Computed values

GW (G0W0 from r2SCAN) gives Ag3AsO4 [C2/c] a quasiparticle weight at valence top of 0.73 and a quasiparticle weight at conduction bottom of 0.77.